DFT results

Fe$_{13}$O$_{15}$ [P-1] was studied in r²SCAN+U (remark: without scattering by spins), where its κ$_{ph}$,a (300 K, r2SCAN+U BTE) equals 4.02 W/(m·K), its lattice contribution to the thermal conductivity along b at 300 K (Peierls–Boltzmann equation, r2SCAN with a Hubbard U correction) equals 3.47 W/(m·K), its c-axis lattice thermal conductivity at 300 K from the Boltzmann transport equation with r2SCAN+U equals 3.54 W/(m·K), its lattice thermal conductivity along the most conductive direction at 300 K (BTE, r2SCAN+U) equals 4.13 W/(m·K) and its average lattice thermal conductivity of the isotopically pure crystal at 300 K (BTE, r2SCAN+U) equals 3.66 W/(m·K).

Within r²SCAN+U, CdCu$_{3}$O$_{4}$ [Pm-3n] (remark: without scattering by spins) is found to have a κ$_{ph}$,a (300 K, r2SCAN+U BTE) of 8.17 W/(m·K), a lattice contribution to the thermal conductivity along b at 300 K (Peierls–Boltzmann equation, r2SCAN with a Hubbard U correction) of 8.17 W/(m·K), a c-axis lattice thermal conductivity at 300 K from the Boltzmann transport equation with r2SCAN+U of 8.17 W/(m·K), a lattice thermal conductivity along the most conductive direction at 300 K (BTE, r2SCAN+U) of 8.17 W/(m·K) and an average lattice thermal conductivity of the isotopically pure crystal at 300 K (BTE, r2SCAN+U) of 8.26 W/(m·K).